DFT results

r²SCAN+rVV10 predicts that C14H10Cl2Fe2O4Si in C2/c has an electron effective mass of 9.60 m_e.
HSE06 + SOC gives PdSe in P42/m an electron effective mass of 0.38 m_e.
r²SCAN+rVV10 gives RbSbH2Br8 in P-1 an electron effective mass of 3.10 m_e.
r²SCAN+rVV10 predicts that RbPSe2S in Immm has an electron effective mass of 0.80 m_e.